Task: estimate the r2SCAN result for LaCuSi [P4/nmm].
Answer: cell volume V (Z = 2) 126.4 Å³

Q: What does PBE0 give for Tl2PbI4 [C2/m]?
A: The cell volume (14 atoms) is 629.0 Å³.

Q: What does r2SCAN+U give for RbTlCoO3 [P-1]?
A: The unit-cell volume (12 atoms) is 213.8 Å³.

Q: What does r2SCAN give for Al2Se3 [Cc]?
A: The unit cell volume is 504.8 Å³ and the number of atoms in the cell is 20.